Calculated properties

Calculations on hexagonal Zr₂B₂C in P6₃/mmc with PBEsol yield a total spin moment of 0.00 μB per formula unit.
With r²SCAN, we obtain for tetragonal MnGaAl in P4/nmm a total spin moment of 0.00 μB per formula unit.